crystal; symmetry; case; method; peak figure of merit with electrons at 900 K for the lattice scaled from 300 K
AgInGeSe4; I-4; -; derived from AMSET without the carriers' screening of phonons (r²SCAN's bands fitted to HSE06's, with spin-orbit coupling), and from the phonons' Boltzmann equation (r²SCAN+rVV10); 0.59
1T-SnSe2; P-3m1; -; derived from AMSET without the carriers' screening of phonons (r²SCAN's bands fitted to HSE06's, with spin-orbit coupling), and from the phonons' Boltzmann equation (r²SCAN+rVV10); 0.765
Bi2Ga4O9; P21212, #18; temperature: 900, bands: hse06, carriers: electrons, doping: 19; derived from AMSET without the carriers' screening of phonons (r²SCAN's bands fitted to HSE06's, with spin-orbit coupling), and from the phonons' Boltzmann equation (r²SCAN); 0.1755